First-principles data

DFT (r2SCAN) predicts that MoMgB4 in P6/mmm has an average Bader volume per Mg atom of 4.9 Å³, an average Bader volume per Mo atom of 11.8 Å³ and an average Bader volume per B atom of 9.4 Å³.

r2SCAN+rVV10 predicts that GaZnLa3Se7 in P63 has an average Bader volume per La atom of 21.7 Å³, an average Bader volume per Zn atom of 14.6 Å³, an average Bader volume per Ga atom of 13.4 Å³ and an average Bader volume per Se atom of 31.1 Å³.

DFT (r2SCAN) gives Sn3Ti5Se in P63/mcm an average Bader volume per Ti atom of 12.2 Å³, an average Bader volume per Sn atom of 27.9 Å³ and an average Bader volume per Se atom of 20.6 Å³.

r2SCAN+rVV10 gives PaBr11 in P-1 an average Bader volume per Pa atom of 19.0 Å³ and an average Bader volume per Br atom of 36.2 Å³.

r2SCAN+U predicts that Ni2Fe3SnP6O24 in R3 has an average Bader volume per Ni atom of 10.4 Å³, an average Bader volume per Fe atom of 7.4 Å³, an average Bader volume per Sn atom of 9.5 Å³, an average Bader volume per P atom of 2.8 Å³ and an average Bader volume per O atom of 15.1 Å³.

DFT (r2SCAN) predicts that Bi2In9Ba3 in Immm has an average Bader volume per Ba atom of 29.7 Å³, an average Bader volume per In atom of 30.7 Å³ and an average Bader volume per Bi atom of 38.2 Å³.

DFT (r2SCAN) gives Fe3Pd12Zn in P4/mmm an average Bader volume per Fe atom of 10.7 Å³, an average Bader volume per Pd atom of 15.6 Å³ and an average Bader volume per Zn atom of 11.3 Å³.

DFT (r2SCAN) gives Hf2ZrSn in Cmcm an average Bader volume per Hf atom of 19.9 Å³, an average Bader volume per Zr atom of 18.7 Å³ and an average Bader volume per Sn atom of 32.8 Å³.